Computed values

When TiSiGe [Amm2] is calculated with DFT (PBEsol), the volume of the conventional unit cell (Z = 4) is 177.5 Å³ and the volume per atom is 14.79 Å³.
When chalcopyrite BeSiN2 [I-42d] is calculated with TPSS, the volume of the conventional unit cell is 134.8 Å³ and the number of formula units Z is 4.
When AsSe₂ [C2/m] is calculated with r2SCAN+rVV10, the volume of the conventional unit cell (Z = 8) is 596.2 Å³ and the volume per atom is 24.84 Å³.
When YInF6 [R-3] is calculated with DFT (r2SCAN), the volume of the conventional unit cell (hexagonal axes) is 437.8 Å³ and the number of atoms in the cell is 24.
We ran DFT (PBEsol) on Cd8Se3Te5 [P3m1] and found that its volume of the conventional unit cell is 509.5 Å³, its number of atoms in the cell is 16 and its volume per atom is 31.84 Å³.
We ran DFT (r2SCAN) on KBiCl2F6 [P63/mmc] and found that its volume of the conventional unit cell (Z = 2) is 408.0 Å³ and its volume per atom is 20.40 Å³.
We ran PET-OMat-S (machine-learned potential) on FeNbGe2 [P4/nmm] and found that its volume of the conventional unit cell (8 atoms) is 124.2 Å³.
We ran PET-OMAD-S (machine-learned potential) on ZrSi2 [Cmcm] and found that its volume of the conventional unit cell (Z = 4) is 195.6 Å³.
When Ta₂Sc₄N₇ [I4/mmm] is calculated with r2SCAN+rVV10, the volume of the conventional unit cell is 296.4 Å³, the number of formula units Z is 2 and the volume per atom is 11.40 Å³.
We ran DFT (r2SCAN) on Sr₂BO₃Br [P321] and found that its volume of the conventional unit cell is 157.4 Å³ and its number of formula units Z is 1.
When InPd₃Ba₂Sb₄ [P-4m2] is calculated with r2SCAN+rVV10, the volume of the conventional unit cell (10 atoms) is 254.3 Å³ and the volume per atom is 25.43 Å³.
When RhFe₃Ca₂As₄ [P4₂/mcm] is calculated with DFT (PBEsol), the volume of the conventional unit cell (Z = 2) is 324.0 Å³ and the volume per atom is 16.20 Å³.